Calculated properties

formula & space group & method & result \\
\hline
Rh$_{10}$As$_4$P & R$\bar{3}$m & DFT (r2SCAN) & unscreened Drude plasma frequency ħω_p 5.94 eV; lowest principal unscreened plasma frequency 5.60 eV; first (lowest) plasmon energy 12.85 eV; solar absorptance of an opaque sample 42 %; visible light transmittance of a 10 nm film 26 %; spectral extent of optical hyperbolicity 0.00 eV \\
Sn$_3$Cu$_4$Sr$_2$Ge & P$\bar{4}$m2 & DFT (r2SCAN) & unscreened Drude plasma frequency ħω_p 5.44 eV; lowest principal unscreened plasma frequency 4.25 eV; first (lowest) plasmon energy 12.61 eV; −ε′/ε″ (633 nm) 0.92; solar absorptance of an opaque sample 35 %; visible light transmittance of a 10 nm film 50 % \\
AuCu$_2$Rb$_2$Br$_6$ & C2/m & r²SCAN+rVV10 & unscreened Drude plasma frequency ħω_p 1.55 eV; lowest principal unscreened plasma frequency 0.11 eV; first (lowest) plasmon energy 20.94 eV; onset of interband transitions 0.55 eV; solar absorptance of an opaque sample 84 %; visible light transmittance of a 10 nm film 85 % \\
AuGaGe & P63mc & DFT (r2SCAN) & unscreened Drude plasma frequency ħω_p 4.52 eV; lowest principal unscreened plasma frequency 3.32 eV; first (lowest) plasmon energy 13.92 eV; solar absorptance of an opaque sample 45 %; visible light transmittance of a 10 nm film 21 %; spectral extent of optical hyperbolicity 0.00 eV \\
Sn$_2$CuIr & P$\bar{3}$m1 & DFT (r2SCAN) & unscreened Drude plasma frequency ħω_p 6.62 eV; lowest principal unscreened plasma frequency 4.94 eV; first (lowest) plasmon energy 15.21 eV; −ε′/ε″ (633 nm) 0.31; solar absorptance of an opaque sample 36 %; visible light transmittance of a 10 nm film 24 % \\
ZrHfB$_4$ & Immm & DFT (r2SCAN) & unscreened Drude plasma frequency ħω_p 4.67 eV; lowest principal unscreened plasma frequency 4.53 eV; first (lowest) plasmon energy 21.47 eV; solar absorptance of an opaque sample 45 %; visible light transmittance of a 10 nm film 22 %; spectral extent of optical hyperbolicity 0.00 eV \\
Ga$_2$In$_2$Ca$_3$ & C2/m & DFT (r2SCAN) & unscreened Drude plasma frequency ħω_p 3.37 eV; lowest principal unscreened plasma frequency 1.75 eV; first (lowest) plasmon energy 11.46 eV; −ε′/ε″ (633 nm) 0.13; solar absorptance of an opaque sample 44 %; visible light transmittance of a 10 nm film 27 % \\
Ni$_6$Sr$_3$As$_2$P$_4$ & Immm & DFT (r2SCAN) & unscreened Drude plasma frequency ħω_p 4.09 eV; lowest principal unscreened plasma frequency 2.99 eV; first (lowest) plasmon energy 16.09 eV; −ε′/ε″ (633 nm) 0.41; solar absorptance of an opaque sample 42 %; visible light transmittance of a 10 nm film 53 % \\
Zn$_2$Ni$_9$Sc & P4/mmm & DFT (r2SCAN) & unscreened Drude plasma frequency ħω_p 3.90 eV; lowest principal unscreened plasma frequency 3.13 eV; first (lowest) plasmon energy 11.48 eV; −ε′/ε″ (633 nm) 0.59; solar absorptance of an opaque sample 35 %; visible light transmittance of a 10 nm film 23 % \\
SnLa$_2$As & Cmcm & r²SCAN+rVV10 & unscreened Drude plasma frequency ħω_p 2.16 eV; lowest principal unscreened plasma frequency 1.67 eV; first (lowest) plasmon energy 12.75 eV; solar absorptance of an opaque sample 60 %; visible light transmittance of a 10 nm film 35 %; spectral extent of optical hyperbolicity 0.00 eV \\
In$_5$RhCa & P4/mmm & DFT (r2SCAN) & unscreened Drude plasma frequency ħω_p 5.07 eV; lowest principal unscreened plasma frequency 4.76 eV; first (lowest) plasmon energy 11.99 eV; −ε′/ε″ (633 nm) 0.48; solar absorptance of an opaque sample 33 %; visible light transmittance of a 10 nm film 19 % \\
InRh$_5$Sr$_2$B$_2$ & P4/mbm & DFT (r2SCAN) & unscreened Drude plasma frequency ħω_p 3.55 eV; first (lowest) plasmon energy 12.72 eV; solar absorptance of an opaque sample 48 %; visible light transmittance of a 10 nm film 34 %; spectral extent of optical hyperbolicity 0.00 eV; mean imaginary dielectric constant ε₂ due to interband transitions at wavelengths of 800 to 2500 nm 25 \\
BiSnAu$_2$Ba & P2$_1$/m & r²SCAN+rVV10 & unscreened Drude plasma frequency ħω_p 3.93 eV; lowest principal unscreened plasma frequency 3.04 eV; first (lowest) plasmon energy 10.84 eV; −ε′/ε″ (633 nm) 0.02; solar absorptance of an opaque sample 41 %; visible light transmittance of a 10 nm film 31 % \\
AlMn$_2$Si & I4/mmm & DFT (r2SCAN) & unscreened Drude plasma frequency ħω_p 3.99 eV; lowest principal unscreened plasma frequency 3.62 eV; first (lowest) plasmon energy 19.10 eV; solar absorptance of an opaque sample 47 %; visible light transmittance of a 10 nm film 22 %; spectral extent of optical hyperbolicity 0.00 eV \\
Ag3TeSe2 & C2/m & r²SCAN+rVV10 & unscreened Drude plasma frequency ħω_p 2.51 eV; lowest principal unscreened plasma frequency 1.45 eV; first (lowest) plasmon energy 11.77 eV; solar absorptance of an opaque sample 63 %; visible light transmittance of a 10 nm film 48 %; spectral extent of optical hyperbolicity 0.00 eV \\
Bi$_3$PtPd$_{12}$ & P4/mmm & DFT (r2SCAN) & unscreened Drude plasma frequency ħω_p 2.29 eV; lowest principal unscreened plasma frequency 1.91 eV; −ε′/ε″ (633 nm) 0.21; solar absorptance of an opaque sample 33 %; visible light transmittance of a 10 nm film 15 %; spectral extent of optical hyperbolicity 0.00 eV \\
AuGe$_2$Te$_2$ & C2/c & r²SCAN+rVV10 & unscreened Drude plasma frequency ħω_p 3.27 eV; lowest principal unscreened plasma frequency 2.78 eV; first (lowest) plasmon energy 15.92 eV; solar absorptance of an opaque sample 48 %; visible light transmittance of a 10 nm film 21 %; spectral extent of optical hyperbolicity 0.00 eV \\
Sn$_2$TlCl$_6$ & C2/m & r²SCAN+rVV10 & unscreened Drude plasma frequency ħω_p 2.76 eV; lowest principal unscreened plasma frequency 0.10 eV; first (lowest) plasmon energy 2.40 eV; onset of interband transitions 3.98 eV; width of the transparent region above the plasmon frequency 1.58 eV; solar absorptance of an opaque sample 69 % \\